r2SCAN, harmonic predicts that Tc3Co4Si in I4/mmm has a r2SCAN phonon entropy Sph(298 K) of 220.0 J/(mol K), a maximum Γ-point phonon frequency ω_max (r²SCAN, no non-analytic term correction) of 330 1/cm, a frequency of the leading phonon instability in r²SCAN (negative, 0 if no mode is unstable) of 0 1/cm, a min. optical phonon freq. at Γ (DFT-r2SCAN, neg. if imag.) of 128 1/cm, a r²SCAN mean phonon frequency of 210 1/cm and an E_ZPE (r2SCAN) of 39.0 meV/atom.

r2SCAN, harmonic gives BaCu4O4 in P4/nbm a r2SCAN phonon entropy Sph(298 K) of 277.2 J/(mol K), a maximum Γ-point phonon frequency ω_max (r²SCAN, no non-analytic term correction) of 646 1/cm, a frequency of the leading phonon instability in r²SCAN (negative, 0 if no mode is unstable) of 0 1/cm, a min. optical phonon freq. at Γ (DFT-r2SCAN, neg. if imag.) of 55 1/cm, a r²SCAN mean phonon frequency of 260 1/cm and an E_ZPE (r2SCAN) of 48.4 meV/atom.

r2SCAN, harmonic gives AuGa2 in Fm-3m a r2SCAN phonon entropy Sph(298 K) of 126.9 J/(mol K), a maximum Γ-point phonon frequency ω_max (r²SCAN, no non-analytic term correction) of 149 1/cm, a frequency of the leading phonon instability in r²SCAN (negative, 0 if no mode is unstable) of 0 1/cm, a min. optical phonon freq. at Γ (DFT-r2SCAN, neg. if imag.) of 136 1/cm, a r²SCAN mean phonon frequency of 118 1/cm and an E_ZPE (r2SCAN) of 22.0 meV/atom.

r2SCAN, harmonic gives TlV5Se8 in Cm a r2SCAN phonon entropy Sph(298 K) of 505 J/(mol K), a maximum Γ-point phonon frequency ω_max (r²SCAN, no non-analytic term correction) of 305 1/cm, a frequency of the leading phonon instability in r²SCAN (negative, 0 if no mode is unstable) of 0 1/cm, a min. optical phonon freq. at Γ (DFT-r2SCAN, neg. if imag.) of 24 1/cm, a r²SCAN mean phonon frequency of 159 1/cm and an E_ZPE (r2SCAN) of 29.5 meV/atom.